First-principles data

formula	space group	lab value	theory	result
monoclinic Rb2Cu2PdBr6	C2/m, monoclinic	-	r2SCAN+rVV10 shifted to the HSE06 gap	real part of the refractive index at 589 nm with the electric field 8° off the a axis 1.99; principal refractive index at 589 nm (axis nearly normal to the ab plane) 3.04; index of refraction for b-polarized light (589 nm) 4.04
tetragonal zirconium titanate (ZrTiO4)	I41/a, tetragonal	ZrTiO4 (Pbcn): refractive index 2.2 (film, at 500 nm)	r2SCAN shifted to the HSE06 gap	ordinary refractive index at 589 nm 2.34; refractive index along the c axis at 589 nm 2.17
rhombohedral Li2AgScI6	R3, rhombohedral	-	r2SCAN+rVV10 shifted to the HSE06 gap	ordinary refractive index at 589 nm 2.28; refractive index along the c axis at 589 nm 2.26
CaHfO3	P4/mbm	-	r2SCAN shifted to the HSE06 gap	ordinary refractive index at 589 nm 1.98; refractive index along the c axis at 589 nm 2.00
orthorhombic LiSrN	Pnma, orthorhombic	-	r2SCAN shifted to the HSE06 gap	refractive index for 589 nm light polarised parallel to the a-axis 2.62; index of refraction for b-polarized light (589 nm) 2.75; refractive index along the c axis at 589 nm 2.64
rhombohedral scandium oxide (Sc2O3)	R-3, rhombohedral	Sc2O3 (Ia-3): refractive index 1.91	r2SCAN shifted to the HSE06 gap	ordinary refractive index at 589 nm 2.03; refractive index along the c axis at 589 nm 1.94
K5NpS6	C2/m	-	r2SCAN+rVV10 shifted to the HSE06 gap	real part of the refractive index at 589 nm with the electric field 15° off the a axis 2.61; index of refraction at 589 nm for light polarized 35° from the c-axis 2.63; index of refraction for b-polarized light (589 nm) 2.63
monoclinic Tl4PuSe4	C2/m, monoclinic	-	r2SCAN+rVV10 shifted to the HSE06 gap	index of refraction for b-polarized light (589 nm) 3.39; index of refraction at 589 nm for light polarized 10° from the c-axis 3.38; n(589 nm) nearly ⊥ bc 3.50